First-principles data

| compound | space group | functional | result |
|---|---|---|---|
| rhombohedral perovskite LaAlO3 | - | MACE-MPA-0 (machine-learned potential) | volume of the conventional unit cell (hexagonal axes, 30 atoms) 335.2 Å³ |
| SrTh2Te5 | I4/mcm | r2SCAN+rVV10 | unit cell volume 1058 Å³; number of formula units Z 4; volume per atom 33.07 Å³ |